Simulation summary

Task: estimate the r²SCAN result for Li2AcRhH8 (P-3m1).
Answer: bulk modulus 52 GPa